{"formula": "triclinic Cu16CdGa15Se16S15At", "sg": "P1", "xc": "r2SCANh", "unit-cell volume [Å³]": 1322, "number of atoms in the cell": 64}
{"formula": "orthorhombic CoAl7", "sg": "Pmmm", "xc": "DFT (LDA)", "unit-cell volume (8 atoms) [Å³]": 113.7}
{"formula": "cubic AsTe", "sg": "Fm-3m", "xc": "PET-OMat-S (machine-learned potential)", "unit-cell volume (8 atoms) [Å³]": 208.2, "volume per atom [Å³]": 26.03}
{"formula": "tetragonal ScBiO2I2", "sg": "P4mm", "xc": "rVV10", "unit-cell volume [Å³]": 140.3, "number of formula units Z": 1, "volume per atom [Å³]": 23.39}
{"formula": "tetragonal SrFe2C2", "sg": "I4/mmm", "xc": "DFT-r2SCAN", "unit-cell volume (Z = 2) [Å³]": 126.7}
{"formula": "Tl2CSe2S", "sg": "Cc", "xc": "DFT-PBEsol", "unit-cell volume (Z = 4) [Å³]": 599.4}
{"formula": "tetragonal Hf2GeSb3", "sg": "P-4m2", "xc": "DFT-r2SCAN", "unit-cell volume [Å³]": 133.7, "number of formula units Z": 1}
{"formula": "orthorhombic SiGe", "sg": "Imm2", "xc": "GFN1-xTB (tight binding)", "unit-cell volume [Å³]": 277.7, "number of formula units Z": 6}
{"formula": "cubic Sr2MnZrO6", "sg": "Fm-3m", "xc": "r2SCAN+U", "unit-cell volume (Z = 4) [Å³]": 496.4, "volume per atom [Å³]": 12.41}
{"formula": "tetragonal CuZn2GaSe4", "sg": "I-4", "xc": "DFT-r2SCAN", "unit-cell volume (16 atoms) [Å³]": 356.2}
{"formula": "NiSnO3", "sg": "R-3", "xc": "rigid-ion Morse (force field)", "unit-cell volume (hexagonal axes) [Å³]": 337.7, "number of formula units Z": 6, "volume per atom [Å³]": 11.26}
{"formula": "CsRb2TlCl4", "sg": "P2/m", "xc": "r2SCAN+rVV10", "unit-cell volume [Å³]": 286.9, "number of atoms in the cell": 8}
{"formula": "monoclinic Y2CuAl3", "sg": "Cm", "xc": "r2SCAN+SOC", "unit-cell volume [Å³]": 243.3, "number of atoms in the cell": 12}
{"formula": "TaVSi2As2", "sg": "P4mm", "xc": "vdW-DF3-opt1", "unit-cell volume (6 atoms) [Å³]": 91.09}
{"formula": "trigonal CuPbF6", "sg": "P-31c", "xc": "SevenNet-0 (machine-learned potential)", "unit-cell volume [Å³]": 238.7, "number of formula units Z": 2}
{"formula": "Y4Al3FeI4", "sg": "Cm", "xc": "rev-vdW-DF2", "unit-cell volume (Z = 2) [Å³]": 694.6}
{"formula": "monoclinic Cs6Au2IBr3", "sg": "C2", "xc": "DFT-r2SCAN", "unit-cell volume [Å³]": 1210, "number of formula units Z": 2}
{"formula": "orthorhombic CdHgZnS3", "sg": "Imm2", "xc": "Stillinger-Weber (force field)", "unit-cell volume (Z = 2) [Å³]": 277.2}
{"formula": "rock salt calcium oxide", "xc": "revTPSS", "unit-cell volume [Å³]": 111.8, "number of atoms in the cell": 8, "volume per atom [Å³]": 13.97}
{"formula": "rhombohedral ScAlN2", "sg": "R3m", "xc": "DFT-PBEsol", "unit-cell volume (hexagonal axes) [Å³]": 148.3, "number of formula units Z": 3}
{"formula": "hexagonal HfCuGa", "sg": "P63/mmc", "xc": "OFR2", "unit-cell volume [Å³]": 93.82, "number of atoms in the cell": 6, "volume per atom [Å³]": 15.64}
{"formula": "monoclinic Sr2NiRhO6", "sg": "P21/c", "xc": "r2SCAN+U", "unit-cell volume (Z = 2) [Å³]": 240.4}
{"formula": "tetragonal Fr2CaCl4", "sg": "I4/mmm", "xc": "r2SCAN+rVV10", "unit-cell volume (Z = 2) [Å³]": 501.2}
{"formula": "tetragonal EuAu2GeSi", "sg": "I4mm", "xc": "DFT-r2SCAN", "unit-cell volume [Å³]": 199.8, "number of formula units Z": 2, "volume per atom [Å³]": 19.98}